tetragonal GdNi<sub>2</sub>P<sub>2</sub> [I4/mmm, No. 139] by r²SCAN → magnetic moment 0.00 μB/formula unit